Simulation summary

With MACE-MPA-0 (machine-learned potential), we obtain for BaRuCoAs2 (I-4m2) an elastic constant C44 of 36.69 GPa, a Poisson's ratio (Hill average) of 0.294, a longitudinal speed of sound in a polycrystal of 4.285 km/s, a transverse speed of sound in a polycrystal of 2.314 km/s and an elastic Debye temperature of 277.7 K.
Calculations on CrAs2 (chromium diarsenide) (P63/mmc) with PET-OMat-S (machine-learned potential) yield an elastic constant C44 of 39.69 GPa, a Poisson's ratio (Hill average) of 0.347, a longitudinal speed of sound in a polycrystal of 4.548 km/s, a transverse speed of sound in a polycrystal of 2.202 km/s and an elastic Debye temperature of 283.2 K.
With MACE-MPA-0 (machine-learned potential), we obtain for Cd5OSe4 (I-4m2) an elastic constant C44 of 17.25 GPa, a Poisson's ratio (Hill average) of 0.372, a longitudinal speed of sound in a polycrystal of 3.363 km/s, a transverse speed of sound in a polycrystal of 1.520 km/s and an elastic Debye temperature of 170.6 K.
With HISS, we obtain for WMoPtAl (F-43m) an elastic constant C44 of 134.6 GPa, a Poisson's ratio (Hill average) of 0.348, a longitudinal speed of sound in a polycrystal of 5.177 km/s, a transverse speed of sound in a polycrystal of 2.500 km/s and an elastic Debye temperature of 339.4 K.
With SevenNet-0 (machine-learned potential), we obtain for LiTaTe2 (P63/mmc) an elastic constant C44 of 19.09 GPa, a Poisson's ratio (Hill average) of 0.337, a longitudinal speed of sound in a polycrystal of 3.077 km/s, a transverse speed of sound in a polycrystal of 1.527 km/s and an elastic Debye temperature of 178.8 K.
Calculations on MoPt4Ni4 (I4/mmm) with EAM (force field) yield an elastic constant C44 of 77.80 GPa, a Poisson's ratio (Hill average) of 0.391, a longitudinal speed of sound in a polycrystal of 4.124 km/s, a transverse speed of sound in a polycrystal of 1.744 km/s and an elastic Debye temperature of 249.4 K.
With PET-OMat-S (machine-learned potential), we obtain for Sc5InGaN7 (R3m) an elastic constant C44 of 107.0 GPa, a Poisson's ratio (Hill average) of 0.241, a longitudinal speed of sound in a polycrystal of 8.164 km/s, a transverse speed of sound in a polycrystal of 4.768 km/s and an elastic Debye temperature of 697.7 K.
Calculations on CsLi2I3 (P-4m2) with SevenNet-0 (machine-learned potential) yield an elastic constant C44 of 6.70 GPa, a Poisson's ratio (Hill average) of 0.282, a longitudinal speed of sound in a polycrystal of 2.254 km/s, a transverse speed of sound in a polycrystal of 1.242 km/s and an elastic Debye temperature of 121.2 K.
With SevenNet-l3i5 (machine-learned potential), we obtain for TiSiC2 (R3m) an elastic constant C44 of 25.94 GPa and a Poisson's ratio (Hill average) of 0.345.
With PET-OMat-S (machine-learned potential), we obtain for Zr2WIn (P4/mmm) an elastic constant C44 of 57.20 GPa, a Poisson's ratio (Hill average) of 0.309, a longitudinal speed of sound in a polycrystal of 4.353 km/s, a transverse speed of sound in a polycrystal of 2.289 km/s and an elastic Debye temperature of 277.5 K.
With r²SCAN, we obtain for L12 ScIr3 (Pm-3m) an elastic constant C44 of 178.1 GPa, a Poisson's ratio (Hill average) of 0.302, a longitudinal speed of sound in a polycrystal of 5.002 km/s, a transverse speed of sound in a polycrystal of 2.664 km/s and an elastic Debye temperature of 358.2 K.
Calculations on Mg3Pd4Al (I4/mmm) with PET-MAD-S 1.6 (machine-learned potential) yield an elastic constant C44 of 63.89 GPa, a Poisson's ratio (Hill average) of 0.345, a longitudinal speed of sound in a polycrystal of 4.590 km/s, a transverse speed of sound in a polycrystal of 2.233 km/s and an elastic Debye temperature of 301.0 K.
Calculations on Mg4RhNi2Ag (R-3m) with PET-OMat-S (machine-learned potential) yield an elastic constant C44 of 21.65 GPa, a highest zone-centre vibration of the computed cell of 295.8 cm⁻¹, a Poisson's ratio (Hill average) of 0.386, a longitudinal speed of sound in a polycrystal of 4.497 km/s, a transverse speed of sound in a polycrystal of 1.938 km/s and an elastic Debye temperature of 262.1 K.
Calculations on RhCuAl4 (R-3m) with PET-MAD-S 1.6 (machine-learned potential) yield an elastic constant C44 of 48.69 GPa, a Poisson's ratio (Hill average) of 0.321, a longitudinal speed of sound in a polycrystal of 5.917 km/s, a transverse speed of sound in a polycrystal of 3.040 km/s and an elastic Debye temperature of 399.4 K.
Calculations on CdIn4P4Se (R3m) with MACE-MPA-0 (machine-learned potential) yield an elastic constant C44 of 19.15 GPa, a Poisson's ratio (Hill average) of 0.329, a longitudinal speed of sound in a polycrystal of 4.431 km/s, a transverse speed of sound in a polycrystal of 2.238 km/s and an elastic Debye temperature of 248.4 K.
Calculations on SrHfAu2Ga2 (P-6m2) with PET-OMat-S (machine-learned potential) yield an elastic constant C44 of 25.95 GPa, a Poisson's ratio (Hill average) of 0.278, a longitudinal speed of sound in a polycrystal of 3.497 km/s, a transverse speed of sound in a polycrystal of 1.938 km/s and an elastic Debye temperature of 230.0 K.
With GGA-PBEsol, we obtain for MgCdHg2Te4 (R3m) an elastic constant C44 of 11.26 GPa, a Poisson's ratio (Hill average) of 0.352, a longitudinal speed of sound in a polycrystal of 3.010 km/s, a transverse speed of sound in a polycrystal of 1.437 km/s and an elastic Debye temperature of 148.2 K.
Calculations on Hg2PbSiP4 (I-4) with GGA-PBEsol yield an elastic constant C44 of 41.77 GPa, a Poisson's ratio (Hill average) of 0.303, a longitudinal speed of sound in a polycrystal of 4.048 km/s, a transverse speed of sound in a polycrystal of 2.150 km/s and an elastic Debye temperature of 249.3 K.
Calculations on TiMoNiAl (F-43m) with HSE yield an elastic constant C44 of 54.59 GPa, a Poisson's ratio (Hill average) of 0.347, a longitudinal speed of sound in a polycrystal of 6.046 km/s, a transverse speed of sound in a polycrystal of 2.927 km/s and an elastic Debye temperature of 407.3 K.
Calculations on Rb2SrF2I2 (I4/mmm) with SevenNet-0 (machine-learned potential) yield an elastic constant C44 of 6.22 GPa, a Poisson's ratio (Hill average) of 0.262, a longitudinal speed of sound in a polycrystal of 2.953 km/s, a transverse speed of sound in a polycrystal of 1.678 km/s and an elastic Debye temperature of 171.5 K.
With GGA-PBEsol, we obtain for Ba3CaFe2O9 (P-3m1) (remark: not the ground state) an elastic constant C44 of 76.17 GPa, a highest zone-centre vibration of the computed cell of 745.6 cm⁻¹, a largest spin moment on one atom of 2.163 μB, a Poisson's ratio (Hill average) of 0.249, a longitudinal speed of sound in a polycrystal of 6.027 km/s and a transverse speed of sound in a polycrystal of 3.483 km/s.
Calculations on Nb5Ir4Pd (P4/mmm) with MACE-MPA-0 (machine-learned potential) yield an elastic constant C44 of 103.0 GPa, a Poisson's ratio (Hill average) of 0.318, a longitudinal speed of sound in a polycrystal of 5.206 km/s, a transverse speed of sound in a polycrystal of 2.689 km/s and an elastic Debye temperature of 353.8 K.
Calculations on Ta2Nb3CN4 (P3m1) with MACE-MPA-0 (machine-learned potential) yield an elastic constant C44 of 91.34 GPa, a Poisson's ratio (Hill average) of 0.331, a longitudinal speed of sound in a polycrystal of 7.106 km/s, a transverse speed of sound in a polycrystal of 3.572 km/s and an elastic Debye temperature of 535.6 K.
With PET-OMAD-S+D3(BJ) (machine-learned potential), we obtain for AuCuGa2Te4 (I-42m) an elastic constant C44 of 25.33 GPa, a Poisson's ratio (Hill average) of 0.371, a longitudinal speed of sound in a polycrystal of 3.443 km/s, a transverse speed of sound in a polycrystal of 1.561 km/s and an elastic Debye temperature of 174.0 K.
Calculations on SnTiH6 (Fm-3m) with DFT-LDA yield an elastic constant C44 of 1.35 GPa, a largest spin moment on one atom of 1.282 μB and a Poisson's ratio (Hill average) of 0.340.
Calculations on Na (sodium) (Im-3m) with HSEsol yield an elastic constant C44 of 6.4 GPa and an elastic constant C66 of 6.4 GPa. Measurements on it find a C44 of 4.2 GPa (300 K).